| formula | space group | functional | result |
|---|---|---|---|
| VCu3Au4 | Pmma | r2SCAN | ΔE_hull 39 meV per atom; E_coh per atom 3.81 eV/atom; total density of states (TDOS) at E_F 0.33 per eV per atom; unrenormalised electronic heat capacity coefficient 6.24 mJ/(mol K²); density 14.24 g/cm³; ΔH_f (incl. SOC) -0.073 eV/atom |
| Sc6Ir7Ga16 | Fm-3m | r2SCAN | ΔE_hull 58 meV per atom; E_coh per atom 4.82 eV/atom; total density of states (TDOS) at E_F 0.52 per eV per atom; unrenormalised electronic heat capacity coefficient 35.4 mJ/(mol K²); density 9.63 g/cm³; ΔH_f (incl. SOC) -0.697 eV/atom |
| La3Co2Sn4 | C2/m | r2SCAN | ΔE_hull 75 meV per atom; E_coh per atom 4.40 eV/atom; total density of states (TDOS) at E_F 0.51 per eV per atom; unrenormalised electronic heat capacity coefficient 10.80 mJ/(mol K²); density 7.20 g/cm³; ΔH_f (incl. SOC) -0.597 eV/atom |
| NiGe | P6_3/mmc, #194 | r2SCAN | phonon contribution to the entropy (T = 50 K) 5.8 J/(mol K); phonon contribution to the entropy (T = 100 K) 20.2 J/(mol K); phonon contribution to the entropy (T = 200 K) 45.8 J/(mol K); phonon contribution to the entropy (T = 298 K) 63.8 J/(mol K); phonon contribution to the entropy (T = 600 K) 97.4 J/(mol K); phonon contribution to the entropy (T = 1000 K) 122.6 J/(mol K) |
| CoMn4O8 | C2/m, #12 | r2SCAN+U | phonon contribution to the entropy (T = 50 K) 9 J/(mol K); phonon contribution to the entropy (T = 100 K) 36 J/(mol K); phonon contribution to the entropy (T = 200 K) 117 J/(mol K); phonon contribution to the entropy (T = 298 K) 199 J/(mol K); phonon contribution to the entropy (T = 600 K) 387 J/(mol K); phonon contribution to the entropy (T = 1000 K) 545 J/(mol K) |
| CoNiV2Sb4 | P-31m, #162 | PBEsol+DMFT | γ_el 28.944 mJ/(mol K²) |
| Zr4Ir12B15 | P-1, #2 | r2SCAN | ΔE_hull 0.0 meV per atom; E_coh per atom 7.08 eV/atom; total density of states (TDOS) at E_F 0.18 per eV per atom; unrenormalised electronic heat capacity coefficient 12.7 mJ/(mol K²); density 13.52 g/cm³; ΔH_f (incl. SOC) -0.575 eV/atom |
| Zr2SiN4 | Fddd, #70 | PET-MAD, harmonic, at constant volume, on a structure that the potential relaxed and DFT didn't | harmonic heat capacity at 298 K by a learned potential 118.3 J/(mol K) |